ordered MgTe0.5Se0.5 (Cm, #8), point defect N_Te, Wyck. 2a, frac. coords. 0.67 0 0.53
functional: r2SCAN+rVV10 with HSE06 band edges
remark: further charges may be stable
zero phonon line (electron capture at charge 0): 2.42 eV
relaxation energy (electron capture at charge 0): 0.52 eV
mean phonon energy (electron capture at charge 0): 25 meV
lower bound on the Huang Rhys factor (electron capture at charge 0): 20.5
classical barrier to nonradiative capture (electron capture at charge 0): 1.76 eV
emission peak if radiative (electron capture at charge 0): 1.91 eV

AgCu2PS4 (I-42m, #121), point defect Cu_Ag
functional: r2SCAN with HSE06 band edges
zero phonon line (hole capture at charge -2): 2.12 eV
relaxation energy (hole capture at charge -2): 0.45 eV
mean phonon energy (hole capture at charge -2): 31 meV
classical barrier to nonradiative capture (hole capture at charge -2): 1.58 eV
emission peak if radiative (hole capture at charge -2): 1.68 eV
emission width at 300 K (hole capture at charge -2): 0.38 eV